Calculated properties

* CrRuRhGa intermetallic (F-43m): DFT (r2SCAN) magnetic moment per atom 0.00 μB/atom
* Co8Pt intermetallic (I4/mmm): DFT (r2SCAN) magnetic moment per atom 1.72 μB/atom
* lithium platinum rhodium oxide (LiPtRhO4) (Imma): DFT (r2SCAN) magnetic moment per atom 0.00 μB/atom
* RbZnMnCl5 (C2/c): r2SCAN+U+rVV10 magnetic moment per atom 0.00 μB/atom